Compound	Space group	Theory	Result
SrRh2InSi	P4/nmm	r2SCAN	Si 3p orbital occupancy per atom 2.8; centroid of the occupied Si 3p PDOS (E_F = 0) -3.68 eV
C12H14N2O3	P-1	r2SCAN+rVV10	N 2p orbital occupancy per atom 2.6; N 2p-band center vs. VBM (occupied states) -6.24 eV
Y4MgSe7	Cm	r2SCAN+rVV10	Y 4d orbital occupancy per atom 1.8; Se 4p orbital occupancy per atom 4.8; Se 4p-band center vs. VBM (occupied states) -2.38 eV
Sc3Cu2Ga	P4/mmm	r2SCAN	Ga 4p orbital occupancy per atom 2.6; centroid of the occupied Ga 4p PDOS (E_F = 0) -2.46 eV